DFT results

formula	space group	functional	result
LiFeF4	I-4	DFT-PBEsol	unit cell volume (12 atoms) 300.3 Å³
SC16 GaAs	-	GFN1-xTB (tight binding)	conventional cell volume 353.2 Å³; number of formula units Z 8
BaAg	Pnma	r2SCAN+rVV10	unit-cell volume (Z = 4) 280.5 Å³; volume per atom 35.06 Å³
TiRh2Co	C2/m	PET-OMat-S (machine-learned potential)	cell volume V 107.2 Å³; number of formula units Z 2
Zr3Ge3N8	R3	MACE-MPA-0 (machine-learned potential)	conventional cell volume (hexagonal axes, 42 atoms) 545.5 Å³; volume per atom 12.99 Å³
RbInO2	R-3m	BEEF-vdW	unit cell volume (hexagonal axes) 197.0 Å³; number of atoms in the cell 12
BaPtS6	P-1	DFT-r2SCAN	conventional cell volume 239.9 Å³; number of atoms in the cell 8
ZrAsTe	Immm	r2SCAN+rVV10	unit-cell volume 284.9 Å³; number of atoms in the cell 12
Sr3MgO	Pm-3m	r2SCAN+rVV10	unit cell volume (5 atoms) 148.1 Å³
C2H7NS	Cc	HSE06+D3	unit cell volume (Z = 4) 413.0 Å³
ordered Ba0.75Ca0.25Se	Cmmm	r2SCAN+rVV10	unit cell volume (16 atoms) 536.6 Å³
TiZr2Al	R-3m	DFT-PBE	unit cell volume (hexagonal axes, 12 atoms) 239.0 Å³
Hf2C	P-31m	DFT-r2SCAN	cell volume (9 atoms) 145.4 Å³
In24SbAs7O56	C2	DFT-r2SCAN	volume of the unit cell 2019 Å³; number of formula units Z 2; volume per atom 11.47 Å³
ordered Sn0.5Si0.5O2	P222_1	MS1	unit-cell volume (12 atoms) 217.9 Å³
BiGaPAs	Pmm2	PBE+D3(BJ)	unit cell volume (4 atoms) 110.0 Å³
Ba2CaH6	P-62m	DFT-r2SCAN	unit cell volume (Z = 1) 141.5 Å³
Li2H2SO5	P2_1	MACE-MPA-0 (machine-learned potential)	cell volume V (Z = 2) 221.6 Å³
SmY2O4Cl	P4/mmm	SevenNet-0 (machine-learned potential)	cell volume (Z = 1) 141.2 Å³; volume per atom 17.64 Å³
KBaCu2Sb2	P4mm	r2SCAN+rVV10	conventional cell volume 162.1 Å³; number of atoms in the cell 6
ordered YCu4Al0.5Ga1.5	P-4m2	DFT-PBEsol	unit cell volume (14 atoms) 202.1 Å³
Hf2Ag	I4/mmm	SevenNet-0 (machine-learned potential)	conventional cell volume 124.9 Å³; number of formula units Z 2
BeCu2GeS4	Aem2	DFT-HSE06	cell volume V (Z = 4) 556.3 Å³
Ca2Zn2S3O	Pmm2	MACE-MPA-0 (machine-learned potential)	unit cell volume 146.2 Å³; number of atoms in the cell 8
CuVOSe	Pmm2	DFT-PBEsol	cell volume V 57.70 Å³; number of formula units Z 1
Sb3O4Cl	P2/c	DFT-r2SCAN	unit cell volume (Z = 2) 293.6 Å³
Al5C3N	P63mc	DFT-HSE06	unit-cell volume (Z = 2) 202.5 Å³
A15 V3Sn	Pm-3n	DFT (LDA)	unit cell volume (8 atoms) 115.2 Å³
LaTiAsO6	P312	DFT-PBE	unit-cell volume (Z = 1) 116.9 Å³
CaCu2Si2N	Fmmm	DFT-r2SCAN	unit-cell volume (Z = 4) 352.2 Å³
Sr2Ga2Al	C2/m	DFT-r2SCAN	volume of the unit cell 567.8 Å³; number of formula units Z 4
PbP2O7	P2_1	DFT-r2SCAN	unit cell volume 283.4 Å³; number of atoms in the cell 20; volume per atom 14.17 Å³